r²SCAN+U run on Al2CuO4 [P1, no. 1] finished: formation enthalpy = -2.59 eV per atom; vs experiment: Al2CuO4 (Fd-3m): formation enthalpy = -1823 kJ/mol (298 K)
r²SCAN+rVV10 run on GaYSr2Te5 [Cmc2_1, no. 36] finished: n-type DOS effective mass = 0.36 m_0, CB effective density of states at 300 K = 5.4e+18 cm⁻³, energy separation to the next conduction band = 0.46 eV, mh* = 0.83 m_0, effective hole mass for density of states calculations = 1.2 m_0, 300 K effective density of valence-band states NV = 3.2e+19 cm⁻³
DFT-LDA run on Mo4WS4Se6 [Cm, no. 8], isolated sheet, 1 ML (remark: doubtful) finished: E_vac − E_VBM = 5.93 eV
LAK run on ulexite (NaCaB5O6(OH)6·5H2O) finished: elastic stiffness coefficient c33 = 70.9 GPa, elastic stiffness coefficient c44 = 19.3 GPa, elastic stiffness coefficient c66 = 13.6 GPa
DFT (r2SCAN) run on Sr2Ir4ZnGa3 [P-4m2] finished: n(Ga 4p) per atom summed over filled states = 2.3, EF-referenced center of mass of the occupied Ga 4p partial DOS = -3.12 eV
DFT (r2SCAN) run on MgCa3Li2Si2N6 [C2/m, no. 12] finished: electric field gradient Vzz at Li = 0.132 ×10²¹ V/m², asymmetry parameter of the electric field gradient at Li = 0.83, Li quadrupolar coupling constant CQ (absolute value) = 0.128 MHz, max. NQR freq. (Li) = 0.071 MHz, electric field gradient Vzz at Mg = 4.28 ×10²¹ V/m², asymmetry parameter of the electric field gradient at Mg = 0.13
DFT (r2SCAN) run on Co2C [Pnnm, no. 58] finished: pressure coefficient of the highest-frequency mode = 3.5 cm-1/GPa, −∂ln ν/∂ln V for the topmost phonon mode = 1.24, minimum Grüneisen coefficient of vibrational modes with wavenumbers of at least 50 cm-1 = 0.03, bulk modulus (K) = 244 GPa
DFT (PBEsol) run on ZnAsSe [P-3m1] finished: volume = 25.1 Å³/atom
r²SCAN+rVV10 with HSE06 band edges run on CdCu2SiTe2Se2 [Fmm2, no. 42], F at the Te position, at the defect's most favorable μ limit finished: midgap formation energy = 1.78 eV
hybrid DFT (HSE06) run on Ag2CuGeS4 [Pmn21] finished: calculated VBM–CBM gap = 0.00 eV
r²SCAN+rVV10 run on C6H4F2 [P2_1/c, no. 14] finished: electric field gradient Vzz at F = 27.4 ×10²¹ V/m², asymmetry parameter of the electric field gradient at F = 0.17
DFT (r2SCAN) run on Rh2PdS4 [Fd-3m, no. 227] finished: max. NQR freq. (S) = 1.43 MHz
DFT (r2SCAN) run on Zn2PdLa3 [P4/mmm, no. 123] finished: Js = 0.012 T, spin polarisation at the Fermi level = -7 %
DFT (r2SCAN) run on Al8ZrY3 [P3m1, no. 156] finished: g(EF) = 0.46 per eV per atom
r²SCAN+U run on InCuF5 [C2/c, no. 15] finished: Bader volume averaged over Cu sites = 9.6 Å^3, Bader volume averaged over In sites = 10.8 Å^3, Bader volume averaged over F sites = 14.5 Å^3
DFT (r2SCAN) run on CoMgSc4 [F-43m, no. 216] finished: Js = 0.089 T, spin polarisation at the Fermi level = 15 %
r²SCAN+rVV10 run on Fm-3m NdTe(100) on R3m MoS2(0001) finished: shortest interatomic distance across the interface = 2.82 Å, interface dipole = -1.86 eV
hybrid DFT (HSE06) run on Zn2RbCsSb2 [P-3m1, no. 164] finished: calculated VBM–CBM gap = 1.24 eV
SevenNet-0 (machine-learned potential) run on AlInCu2Se3S [P1, no. 1] (remark: without LO-TO splitting) finished: highest optical phonon frequency at Γ = 372 1/cm
r²SCAN with HSE06 band edges run on CuInZrSe3 [Cmcm], Mg on Cu's site, in the growth that favours it most finished: E_form at the VBM (q = +1) = 0.14 eV, E_form at the VBM (q = 0) = 0.93 eV
r²SCAN+rVV10 run on K2LiP [Cmcm] finished: Li quadrupolar coupling constant CQ (absolute value) = 0.484 MHz, max. NQR freq. (Li) = 0.242 MHz, electric field gradient Vzz at P = 1.29 ×10²¹ V/m², asymmetry parameter of the electric field gradient at P = 0.25
hybrid DFT (HSE06) run on Ba3AlN3 [P-1] finished: calculated VBM–CBM gap = 2.27 eV
hybrid DFT (HSE06) run on Hf3BaN4 [P6_3/mmc, no. 194] finished: calculated VBM–CBM gap = 0.00 eV
r²SCAN and r²SCAN+rVV10 run on AlAgSe2 [P-4m2, no. 115] (remark: signs depend on the cell's orientation) finished: linear electrooptic coefficient r51 (electronic only) = 0.01 pm/V, linear electrooptic coefficient r13 (electronic only) = 0.01 pm/V